Simulation summary

Crystal	Symmetry	System	Method	Result
Rb2CuPd2S4	Fmmm	-	r2SCAN+rVV10	maximum on-site magnetic moment 0.34 μ_B; μ_0M_s 0.00 T; energetic preference for ferromagnetism over the lowest-lying alternative ordering -29 meV per magnetic atom
Fe2Co3Pd	P4mm	on the lattice of Fe2Co3Ni	DFT-PBEsol	softest optical mode frequency at q = 0 (negative if unstable) 97.15 cm^-1